First-principles data

formula; symmetry; method; remark; total spin moment [μB/formula unit]
NdScTe₆; C2/m; r2SCAN+rVV10; 4f moments left out; 0.00
Ta₂TeSe₃; P3m1; optB86b-vdW; -; 0.00
Co₅Ir₂Pd₈; P-1; r²SCAN; -; 14.71
Ga₂Ti₅N₃; R-3m; r²SCAN; -; 0.00